Simulation summary

BEEF-vdW gives FePt5 (P4/mmm) (remark: doubtful) a MAE (positive for easy axis) of 0.366 meV/atom and a uniaxial magnetocrystalline anisotropy constant K_u (positive for easy axis) of 3.812 MJ/m³.